Calculations on In3PSb2 in No. 8 with PBEsol yield an energy of formation of 0.02 eV/atom. With HSE06, we obtain for Mg2VO3 in Immm an energy of formation of -2.70 eV/atom. With PBEsol, we obtain for Au2SnS2Se in Cmc21 an energy of formation of -0.14 eV/atom. Calculations on the potassium thallium praseodymium iodide KTl2PrI6 in No. 146 with r2SCAN+rVV10 yield an energy of formation of -1.25 eV/atom. With r2SCAN, we obtain for the zirconium tantalum boride ZrTaB2 in No. 38 an energy of formation of -0.79 eV/atom. With HSE06+D3, we obtain for hafnium diselenide in No. 164 an energy of formation of -1.53 eV/atom. With r2SCAN, we obtain for the lanthanum yttrium hafnium phosphide La2YHfP4 in No. 10 an energy of formation of -1.71 eV/atom. Calculations on the strontium molybdenum carbide SrMoC in No. 35 with r2SCAN yield an energy of formation of 0.00 eV/atom. Calculations on the barium ruthenium oxide Ba2RuO6 in No. 14 with r2SCAN yield an energy of formation of -1.93 eV/atom. With LDA, we obtain for intermetallic Fe4Pt5 in No. 139 (remark: doubtful: it includes the strain energy of another functional's geometry) an energy of formation of -0.03 eV/atom. With rev-vdW-DF2, we obtain for intermetallic ScMn2In4 in No. 139 (remark: doubtful: it includes the strain energy of another functional's geometry) an energy of formation of 0.07 eV/atom. With r2SCAN+rVV10, we obtain for intermetallic TiCo2Al5 in No. 139 an energy of formation of -0.48 eV/atom. With revTPSS, we obtain for pyrophanite (manganese titanate) an energy of formation of -2.46 eV/atom. Experimentally, it has a formation enthalpy of -1358 kJ/mol, or -2.815 eV/atom (trigonal, 298 K). Calculations on intermetallic Zr2Ir in No. 139 with HSE06 yield an energy of formation of -0.70 eV/atom. With PET-OMat-S (machine-learned potential), we obtain for Hg2GaAlCl4 in Cm an energy of formation of -1.11 eV/atom. With r2SCAN, we obtain for AlGeIr2Mn2Ti2 in No. 115 an energy of formation of -0.62 eV/atom.